[r2SCAN with HSE06 band edges] RbDyO2 [R-3m, rhombohedral], Rb_Dy (remark: further charges may be stable): non-4f unpaired-electron count for net charge -1 = 1, non-4f unpaired-electron count for net charge -2 = 0.00
[r2SCAN with HSE06 band edges] HoAsO4 [I41/amd], As on Ho's site (remark: further charges may be stable): non-4f unpaired-electron count for net charge +2 = 0.00, non-4f unpaired-electron count for net charge +1 = 1, non-4f unpaired-electron count for net charge 0 = 0.00
[r2SCAN with HSE06 band edges] Sm2CoScO6 [P2_1/c, monoclinic], V_Sm: non-4f unpaired-electron count for net charge -1 = 0.00, non-4f unpaired-electron count for net charge -2 = 1, non-4f unpaired-electron count for net charge -3 = 0.00
[r2SCAN with HSE06 band edges] ν-SmBO3, magnesium-for-samarium substitution, Wyckoff site 2i, x = 0.06, y = 0.35, z = 0.27 (remark: further charges may be stable): non-4f unpaired-electron count for net charge 0 = 1, non-4f unpaired-electron count for net charge -1 = 0.00
[r2SCAN with HSE06 band edges] Tm6UO12 [R-3], Mg on Tm's site: non-4f unpaired-electron count for net charge +1 = 0.00, non-4f unpaired-electron count for net charge 0 = 1, non-4f unpaired-electron count for net charge -1 = 0.00
[r2SCAN with HSE06 band edges] Ba2NdSbO6 [R-3, rhombohedral], Zr_Nd (remark: further charges may be stable): non-4f unpaired-electron count for net charge +1 = 0.00, non-4f unpaired-electron count for net charge 0 = 1
[r2SCAN+rVV10 with HSE06 band edges] Na3DyCl6 [P21/c], Ca on Dy's site (remark: further charges may be stable): non-4f unpaired-electron count for net charge 0 = 1, non-4f unpaired-electron count for net charge -1 = 0.00
[r2SCAN with HSE06 band edges] Sr2PO3N [Pnma, orthorhombic], Er_Sr, site 4c at 0.01 0.25 0.2 (remark: further charges may be stable): non-4f unpaired-electron count for net charge +1 = 0.00, non-4f unpaired-electron count for net charge 0 = 1
[r2SCAN with HSE06 band edges] K2TeO3 [P-3, trigonal], Nd_Te (remark: further charges may be stable): non-4f unpaired-electron count for net charge +1 = 0.00, non-4f unpaired-electron count for net charge 0 = 1, non-4f unpaired-electron count for net charge -1 = 0.00